Crystal; Symmetry; Theory; Remark; Result
Li3YCo2Zr2N6(001) slab; Cm, no. 8; r2SCAN; -; surface energy σ 1.01 J/m^2
Li4TiO4; Cmcm, no. 63; r2SCAN; -; "Raman shift of the strongest line 766 cm⁻¹; area percentage of the strongest Raman peak 47; Raman efficiency dS/dΩ of the most intense line 90 ×10⁻⁹ per cm per sr; total Raman scattering efficiency S 190 ×10⁻⁹ per cm per sr; orientationally averaged clamped-ion permittivity 3.09"
MnIr4Al5; P4/mmm, no. 123; r2SCAN; -; "principal component of the electric field gradient at the manganese site 2.61 ×10²¹ V/m²; η_Q(Mn) 0.00; Mn quadrupolar coupling constant C_Q (absolute value) 20.8 MHz; highest Mn NQR frequency 6.25 MHz"
Nb4CuSi; P4/mcc, no. 124; r2SCAN; -; phonon energy ħω below which 50% of the resistivity ρ(77 K) arises 15 meV
MgPd4Ag4; I4/mmm, no. 139; r2SCAN; -; "real permittivity ε′ at 633 nm -6.1; imaginary part of the dielectric function at 633 nm 13"
Ca2PtAu; P4/mmm, no. 123; SCAN; doubtful; N(E) within ~0.2 eV of E_F 0.417 states/eV per atom
KBO2; I-42d, no. 122; PBEsol; without LO-TO splitting; maximum zone-center phonon frequency (no LO-TO splitting) 1009 cm⁻¹
cubic MgO2; -; PBEsol+D3(BJ); -; cell volume per atom 9.3 Å^3/atom